At the LAK level, MnPSe3 in R-3 shows a ΔH_f of -0.51 eV per atom. According to HSE06+D3, triclinic Pb16O15Te in P1 (spin-restricted) has a ΔH_f of -0.94 eV per atom. At the r²SCAN+SOC level, monoclinic AlB5P5As in Pm shows a ΔH_f of -0.27 eV per atom. At the r²SCAN level, ScPt9Ga2 in P4/mmm shows a ΔH_f of -0.69 eV per atom. At the r²SCAN level, a chemically disordered alloy of BaIr0.25Rh0.75In2 in Cmcm shows a ΔH_f of -0.57 eV per atom. According to r²SCAN+rVV10, K2MgGeSe4 in I-42m has a ΔH_f of -1.14 eV per atom. At the r²SCAN+U level, monoclinic NaVAsO7C in P21 shows a ΔH_f of -1.82 eV per atom. According to r²SCAN, tetragonal AlZn4 in I4/m has a ΔH_f of 0.04 eV per atom. According to r²SCAN, tetragonal PdCo2La2P4 in P-4m2 has a ΔH_f of -1.05 eV per atom. At the r²SCAN level, tetragonal AlFeMn in I4mm shows a ΔH_f of -0.14 eV per atom. At the r²SCAN level, KBaSc2O6 in P4/mmm shows a ΔH_f of -2.52 eV per atom. At the r²SCAN level, cubic Ca3AsCl3 in Pm-3m shows a ΔH_f of -2.32 eV per atom. At the HSE level, Nb2NiAl3 in R-3m shows a ΔH_f of -0.57 eV per atom. According to HSE06+D3, GaSb has a ΔH_f of -0.19 eV per atom. When it is measured, the formation enthalpy is -41.8 kJ/mol, or -0.217 eV/atom (298 K). According to r²SCAN, tetragonal GaCaSr2 in P4/mmm has a ΔH_f of -0.22 eV per atom. According to r²SCAN, tetragonal Pd5TiSi in P4/mmm has a ΔH_f of -0.69 eV per atom. At the r²SCAN level, monoclinic AuHg2AgSiSeS4 in P21 shows a ΔH_f of -0.33 eV per atom. According to r²SCAN+rVV10, rhombohedral Pt3K2CsP2 in R-3m has a ΔH_f of -0.61 eV per atom. At the r²SCAN level, orthorhombic PdLa3O in Pnma shows a ΔH_f of -1.55 eV per atom. At the r²SCAN level, tetragonal Ni19Ta4Ti3Te2 in P-4m2 shows a ΔH_f of -0.37 eV per atom. At the r²SCAN+rVV10 level, Ni2VTe3 in P21/m shows a ΔH_f of -0.35 eV per atom. At the r²SCAN level, triclinic Ag3N3O6SC in P-1 shows a ΔH_f of -0.16 eV per atom. According to PET-OMAD-S (machine-learned potential), Mg3PtPd8 in R-3m has a ΔH_f of -0.30 eV per atom. According to r²SCAN+rVV10, LaMg2Sb2 in P-3m1 has a ΔH_f of -0.85 eV per atom.